DFT results

Calculations on C$_{18}$H$_{22}$N$_2$O$_4$ (space group P$\bar{1}$) with r²SCAN+rVV10 yield an electron occupation of the 2p subshell per nitrogen atom of 3.6 and an occupied N 2p band center relative to the valence band maximum of -3.73 eV.
Calculations on Ba$_4$GdO$_{12}$Tc$_3$ (space group C2/m) with r²SCAN yield an electron occupation of the 4d subshell per technetium atom of 4.7, a technetium 4d band centre (filled states only, Fermi level at zero) of -4.02 eV, an electron occupation of the 2p subshell per oxygen atom of 5.0 and an oxygen 2p band centre (filled states only, Fermi level at zero) of -3.67 eV.
Calculations on HgS (space group Pmn21) with r²SCAN+rVV10 yield an electron occupation of the 5d subshell per mercury atom of 9.9, an occupied Hg 5d band center relative to the valence band maximum of -6.36 eV, an electron occupation of the 3p subshell per sulfur atom of 5.0 and an occupied S 3p band center relative to the valence band maximum of -2.38 eV.
With r²SCAN, we obtain for Ba2Ca3Pd4 (space group P21/c) an electron occupation of the 5p subshell per barium atom of 6.0, a barium 5p band centre (filled states only, Fermi level at zero) of -13.89 eV, an electron occupation of the 4d subshell per palladium atom of 9.7 and a palladium 4d band centre (filled states only, Fermi level at zero) of -2.72 eV.
Calculations on F$_2$HgO$_6$S$_2$ (space group P$\bar{3}$) with r²SCAN+rVV10 yield an electron occupation of the 2p subshell per fluorine atom of 5.4 and an occupied F 2p band center relative to the valence band maximum of -5.07 eV.
With r²SCAN+U, we obtain for Ca$_4$NiO$_6$ (space group R$\bar{3}$c) an electron occupation of the 3d subshell per nickel atom of 8.0, an occupied Ni 3d band center relative to the valence band maximum of -3.49 eV, an electron occupation of the 2p subshell per oxygen atom of 5.2 and an occupied O 2p band center relative to the valence band maximum of -1.66 eV.
Calculations on NH4BePO4 (space group Pna21) with r²SCAN yield an electron occupation of the 2p subshell per oxygen atom of 5.1 and an occupied O 2p band center relative to the valence band maximum of -2.73 eV.
Calculations on Ge$_2$NiRhY (space group P4/nmm) with r²SCAN yield an electron occupation of the 4d subshell per yttrium atom of 2.1, an yttrium 4d band centre (filled states only, Fermi level at zero) of -2.90 eV, an electron occupation of the 4d subshell per rhodium atom of 8.3, a rhodium 4d band centre (filled states only, Fermi level at zero) of -2.93 eV, an electron occupation of the 3d subshell per nickel atom of 8.9 and a nickel 3d band centre (filled states only, Fermi level at zero) of -2.38 eV.
With r²SCAN+U+rVV10, we obtain for Al$_2$Br$_2$Cl$_6$Mn (space group C2/m) an electron occupation of the 3d subshell per manganese atom of 5.2, an occupied Mn 3d band center relative to the valence band maximum of -2.81 eV, an electron occupation of the 3p subshell per aluminum atom of 1.5, an electron occupation of the 4p subshell per bromine atom of 5.4, an occupied Br 4p band center relative to the valence band maximum of -1.58 eV and an electron occupation of the 3p subshell per chlorine atom of 5.5.
Calculations on GeLaPd (space group I4$_1$md) with r²SCAN yield an electron occupation of the 4s subshell per germanium atom of 1.4, a germanium 4s band centre (filled states only, Fermi level at zero) of -8.49 eV, an electron occupation of the 4p subshell per germanium atom of 3.0 and a germanium 4p band centre (filled states only, Fermi level at zero) of -2.23 eV.
With r²SCAN, we obtain for La3RhPt2In3 (space group P-62m) an electron occupation of the 5d subshell per platinum atom of 8.9, a platinum 5d band centre (filled states only, Fermi level at zero) of -3.29 eV, an electron occupation of the 5s subshell per indium atom of 1.1, an indium 5s band centre (filled states only, Fermi level at zero) of -5.63 eV, an electron occupation of the 5p subshell per indium atom of 2.0 and an indium 5p band centre (filled states only, Fermi level at zero) of -2.37 eV.
With r²SCAN, we obtain for PdSc$_3$Sn$_3$ (space group C2/m) an electron occupation of the 3d subshell per scandium atom of 1.8, a scandium 3d band centre (filled states only, Fermi level at zero) of -1.65 eV, an electron occupation of the 4d subshell per palladium atom of 9.3, a palladium 4d band centre (filled states only, Fermi level at zero) of -3.62 eV, an electron occupation of the 5s subshell per tin atom of 1.4 and a tin 5s band centre (filled states only, Fermi level at zero) of -7.81 eV.
With r²SCAN+rVV10, we obtain for Tl3ErBi2Se6 (space group C2/m) an electron occupation of the 6s subshell per thallium atom of 1.9, an occupied Tl 6s band center relative to the valence band maximum of -4.73 eV, an electron occupation of the 6p subshell per thallium atom of 1.0, an electron occupation of the 5d subshell per erbium atom of 1.8, an electron occupation of the 6s subshell per bismuth atom of 2.0 and an occupied Bi 6s band center relative to the valence band maximum of -10.44 eV.
Calculations on Al$_3$PtY$_{10}$ (space group P6$_3$/mmc) with r²SCAN yield an electron occupation of the 4d subshell per yttrium atom of 2.0, an yttrium 4d band centre (filled states only, Fermi level at zero) of -1.33 eV, an electron occupation of the 5d subshell per platinum atom of 8.9, a platinum 5d band centre (filled states only, Fermi level at zero) of -3.98 eV, an electron occupation of the 3p subshell per aluminum atom of 2.5 and an aluminum 3p band centre (filled states only, Fermi level at zero) of -1.73 eV.
With r²SCAN, we obtain for B$_3$Cu$_2$Ir$_3$Ru (space group Amm2) an electron occupation of the 4d subshell per ruthenium atom of 7.2, a ruthenium 4d band centre (filled states only, Fermi level at zero) of -3.26 eV, an electron occupation of the 5d subshell per iridium atom of 7.9, an iridium 5d band centre (filled states only, Fermi level at zero) of -3.76 eV, an electron occupation of the 3d subshell per copper atom of 9.8 and a copper 3d band centre (filled states only, Fermi level at zero) of -2.72 eV.
With r²SCAN+rVV10, we obtain for PuRb$_2$S$_4$Th (space group P2/m) an electron occupation of the 5f subshell per plutonium atom of 5.6, a plutonium 5f band centre (filled states only, Fermi level at zero) of -0.74 eV, an electron occupation of the 3p subshell per sulfur atom of 4.7 and a sulfur 3p band centre (filled states only, Fermi level at zero) of -4.12 eV.
With r²SCAN, we obtain for LiCm$_2$HO$_3$ (space group Immm) a number of electrons in occupied 6d states per curium atom of 1.3, a centroid of the occupied Cm 6d PDOS (VBM set to zero) of -3.23 eV, a number of electrons in occupied 5f states per curium atom of 7.1, a centroid of the occupied Cm 5f PDOS (VBM set to zero) of -1.41 eV, an electron occupation of the 2p subshell per oxygen atom of 4.9 and an occupied O 2p band center relative to the valence band maximum of -2.77 eV.
With r²SCAN+rVV10, we obtain for C$_{11}$H$_{16}$N$_2$O$_4$S (space group P2$_1$) an electron occupation of the 2p subshell per carbon atom of 2.6, an occupied C 2p band center relative to the valence band maximum of -5.99 eV, an electron occupation of the 1s subshell per hydrogen atom of 0.6, an occupied H 1s band center relative to the valence band maximum of -6.17 eV, an electron occupation of the 2p subshell per oxygen atom of 4.5 and an occupied O 2p band center relative to the valence band maximum of -4.60 eV.
Calculations on Al$_6$Co$_5$Ru (space group Cmmm) with r²SCAN yield an electron occupation of the 3d subshell per cobalt atom of 8.1, a cobalt 3d band centre (filled states only, Fermi level at zero) of -1.78 eV, an electron occupation of the 4d subshell per ruthenium atom of 7.7, a ruthenium 4d band centre (filled states only, Fermi level at zero) of -2.68 eV, an electron occupation of the 3p subshell per aluminum atom of 2.2 and an aluminum 3p band centre (filled states only, Fermi level at zero) of -4.22 eV.
With r²SCAN, we obtain for CuPtSc$_2$ (space group Fm$\bar{3}$m) an electron occupation of the 3d subshell per scandium atom of 1.9, a scandium 3d band centre (filled states only, Fermi level at zero) of -2.48 eV, an electron occupation of the 5d subshell per platinum atom of 9.0, a platinum 5d band centre (filled states only, Fermi level at zero) of -3.97 eV, an electron occupation of the 3d subshell per copper atom of 9.7 and a copper 3d band centre (filled states only, Fermi level at zero) of -3.24 eV.
With r²SCAN, we obtain for InPtZnZr (space group F$\bar{4}$3m) an electron occupation of the 5s subshell per indium atom of 1.2, an indium 5s band centre (filled states only, Fermi level at zero) of -7.27 eV, an electron occupation of the 5p subshell per indium atom of 2.8 and an indium 5p band centre (filled states only, Fermi level at zero) of -3.99 eV.
Calculations on C$_{14}$H$_{12}$ClN$_3$OS (space group P$\bar{1}$) with r²SCAN+rVV10 yield an electron occupation of the 2p subshell per carbon atom of 2.6, an occupied C 2p band center relative to the valence band maximum of -5.22 eV, an electron occupation of the 1s subshell per hydrogen atom of 0.6, an occupied H 1s band center relative to the valence band maximum of -6.09 eV, an electron occupation of the 2p subshell per oxygen atom of 4.6 and an occupied O 2p band center relative to the valence band maximum of -3.61 eV.
With r²SCAN, we obtain for ordered Mg$_{0.8}$Zn$_{0.2}$ (space group I4/m) an electron occupation of the 3d subshell per zinc atom of 10 and a zinc 3d band centre (filled states only, Fermi level at zero) of -7.45 eV.
With r²SCAN, we obtain for Sc5NiRh4 (space group P4/mmm) an electron occupation of the 3d subshell per scandium atom of 1.8, a scandium 3d band centre (filled states only, Fermi level at zero) of -2.63 eV, an electron occupation of the 3d subshell per nickel atom of 8.9, a nickel 3d band centre (filled states only, Fermi level at zero) of -2.17 eV, an electron occupation of the 4d subshell per rhodium atom of 8.4 and a rhodium 4d band centre (filled states only, Fermi level at zero) of -2.95 eV.
With r²SCAN, we obtain for ordered NiSb$_{0.75}$As$_{0.25}$ (space group P$\bar{6}$m2) an electron occupation of the 4s subshell per arsenic atom of 1.8, an arsenic 4s band centre (filled states only, Fermi level at zero) of -11.46 eV, an electron occupation of the 4p subshell per arsenic atom of 3.7 and an arsenic 4p band centre (filled states only, Fermi level at zero) of -4.05 eV.
Calculations on Ti3Ir2In3 (space group P-62m) with r²SCAN yield an electron occupation of the 3d subshell per titanium atom of 2.8, a titanium 3d band centre (filled states only, Fermi level at zero) of -2.35 eV, an electron occupation of the 5d subshell per iridium atom of 8.0, an iridium 5d band centre (filled states only, Fermi level at zero) of -3.48 eV, an electron occupation of the 5s subshell per indium atom of 1.1 and an indium 5s band centre (filled states only, Fermi level at zero) of -6.45 eV.
With r²SCAN, we obtain for Ba5Ga6O14 (space group Cmc21) an electron occupation of the 2p subshell per oxygen atom of 5.1 and an occupied O 2p band center relative to the valence band maximum of -1.63 eV.
With r²SCAN+rVV10, we obtain for AcTe$_6$Tl$_3$U$_2$ (space group C2/m) an electron occupation of the 6d subshell per uranium atom of 2.0, an electron occupation of the 5f subshell per uranium atom of 3.2, an occupied U 5f band center relative to the valence band maximum of -0.35 eV, an electron occupation of the 5s subshell per tellurium atom of 1.7, an occupied Te 5s band center relative to the valence band maximum of -11.16 eV and an electron occupation of the 5p subshell per tellurium atom of 4.4.
Calculations on NO$_2$Zr$_6$ (space group Pnnm) with r²SCAN yield an electron occupation of the 4d subshell per zirconium atom of 2.8, a zirconium 4d band centre (filled states only, Fermi level at zero) of -1.86 eV, an electron occupation of the 2p subshell per oxygen atom of 4.8, an oxygen 2p band centre (filled states only, Fermi level at zero) of -6.77 eV, an electron occupation of the 2p subshell per nitrogen atom of 4.1 and a nitrogen 2p band centre (filled states only, Fermi level at zero) of -4.89 eV.
With r²SCAN+rVV10, we obtain for C$_{17}$H$_{11}$LaO$_{11}$ (space group P$\bar{1}$) an electron occupation of the 2p subshell per carbon atom of 2.5, an occupied C 2p band center relative to the valence band maximum of -5.09 eV, an electron occupation of the 2p subshell per oxygen atom of 4.6 and an occupied O 2p band center relative to the valence band maximum of -3.67 eV.
With r²SCAN, we obtain for HgO$_4$Rb$_6$ (space group P6$_3$mc) an electron occupation of the 4p subshell per rubidium atom of 6.0, an occupied Rb 4p band center relative to the valence band maximum of -10.80 eV, an electron occupation of the 5d subshell per mercury atom of 9.9, an occupied Hg 5d band center relative to the valence band maximum of -5.22 eV, an electron occupation of the 2p subshell per oxygen atom of 5.3 and an occupied O 2p band center relative to the valence band maximum of -0.54 eV.
With r²SCAN+rVV10, we obtain for CsTlSnS3 (space group P-1) an electron occupation of the 5p subshell per cesium atom of 6.0, an occupied Cs 5p band center relative to the valence band maximum of -7.73 eV, an electron occupation of the 6s subshell per thallium atom of 1.9, an occupied Tl 6s band center relative to the valence band maximum of -3.85 eV, an electron occupation of the 6p subshell per thallium atom of 0.9 and an electron occupation of the 5s subshell per tin atom of 1.2.